compound	space group	theory	remark	magnetic moment [μB per formula unit]
RbNaIrO4	P2/c	r²SCAN	-	0.00
BaSmCo2O5	Pmmm	r²SCAN	4f moments left out	0.00
VPtSSe3	Pm	HSE06+D3(BJ)	another spin order may be lower	0.99
BaFe2Sb4O14	C2/c	HLE17	another spin order may be lower	8.00
VFeF6	R-3	HSE12	-	3.00
RbK2TiCl6	R-3	r²SCAN+D3(BJ)-ATM	another spin order may be lower	1.0
Eu3Ge5	Cmcm	r²SCAN	the magnetic order is undecided	6.91
Sc2MoGa	Fm-3m	r²SCAN	-	0.00
tetragonal antiperovskite Cr3NAs	-	GGA-PBEsol	doubtful	0.52
CeMgAl4C4	P-3m1	r²SCAN	-	0.00
TmNi2B2C	I4/mmm	revTPSS	4f moments left out	0.00
Na2LaNiGa2Al19O35	P-1	r²SCAN	-	0.00
KPb2Ta3O10	P4/mmm	r²SCAN	-	0.00
rock-salt LaAs	-	r²SCAN+rVV10	-	0.00
TlSe2	I-42d	r²SCAN+rVV10	-	0.00
GaSi6P	I-4	r²SCAN+rVV10	-	0.00
LaLuAg2Au2	Imm2	r²SCAN	-	0.00
Dy2Co2In	Cmmm	r²SCAN	4f moments left out	0.00
RbTeF7	R3m	GGA-PBE	-	0.00
Nb2Si	Fddd	r²SCAN	-	0.00
Rb2NaAu3Bi2	R3m	r²SCAN+rVV10	-	0.00
HfAu2	I4/mmm	r²SCAN	the magnetic order is undecided	0.17
Co3PdC	Pm-3m	N12	another spin order may be lower	3.05
ZnThN2	P3m1	HSE06+D3	-	0.00